DFT results

Formula; Symmetry; System; Method; Remark; Optical absorption edge (taken at α = 1 μm⁻¹, SOC included) [eV]
Tl(BF4)F2; P21; gap: HSE06, wavelength: 589, thickness: 500; r²SCAN with spin-orbit coupling, by independent particles and with the shift to HSE06's gap, where absorption reaches 1 per μm; 0.44 eV above the gap; 4.24
AgAu₃Se₂; R3̄m, #166; gap: HSE06, wavelength: 589, thickness: 500; r²SCAN with spin-orbit coupling, by independent particles and with the shift to HSE06's gap, where absorption reaches 1 per μm; by direct transitions alone, 0.41 eV above the indirect gap; 1.81
CsRbPb₂Br₆; I4̄2m, #121; gap: HSE06, wavelength: 589, thickness: 500; PBE with spin-orbit coupling, by independent particles and with the shift to HSE06's gap, where absorption reaches 1 per μm; -; 1.62